Within HSE12, Sr2Ir2AlSi in No. 99 is found to have a unit cell volume (6 atoms) of 142.5 Å³. Within r²SCAN, Y2VO5 in No. 62 is found to have a conventional cell volume of 423.0 Å³ and a number of formula units Z of 4. Within r²SCAN, LiTi2O4 in No. 12 is found to have a unit cell volume (28 atoms) of 297.1 Å³. Within PBE, ScGaO3 in No. 161 is found to have a volume of the unit cell (hexagonal axes) of 330.6 Å³ and a number of atoms in the cell of 30. LaLuAl2O6 in No. 123 was studied in PBEsol, where its cell volume (10 atoms) equals 102.4 Å³. In2FeCo9N3 in P-3m1 was studied in MACE-MPA-0 (machine-learned potential), where its cell volume V equals 164.6 Å³, its number of atoms in the cell equals 15 and its volume per atom equals 10.97 Å³. Within PET-OMat-S (machine-learned potential), ReRuIr4 in No. 10 is found to have a conventional cell volume of 86.75 Å³ and a number of atoms in the cell of 6. ZrCu2In in No. 225 was studied in LDA, where its cell volume V equals 246.5 Å³ and its number of formula units Z equals 4. Within optB88-vdW, HfSn2S3Se3 in No. 8 is found to have a cell volume V (18 atoms) of 456.7 Å³. Within r²SCAN, ScSb2Se4Br in C2/m is found to have a conventional cell volume (16 atoms) of 441.9 Å³ and a volume per atom of 27.62 Å³. NaIn5Se4S4 in No. 216 was studied in r²SCAN+rVV10, where its cell volume V equals 1392 Å³ and its number of atoms in the cell equals 56. Within HISS, SrLa3Mg4 in No. 123 is found to have a unit cell volume of 265.2 Å³ and a number of formula units Z of 1. Fe3Pt2 in No. 139 was studied in r²SCAN, where its unit cell volume (10 atoms) equals 136.4 Å³. cubic perovskite lanthanum aluminium oxide was studied in LDA, where its unit cell volume equals 52.60 Å³ and its number of atoms in the cell equals 5. Within rev-vdW-DF2, PN2Cl5 in No. 1 is found to have a unit cell volume (8 atoms) of 208.6 Å³. Sr3Ga2O6 in No. 146 was studied in r²SCAN, where its volume of the conventional unit cell (hexagonal axes) equals 1612 Å³, its number of formula units Z equals 9 and its volume per atom equals 16.28 Å³.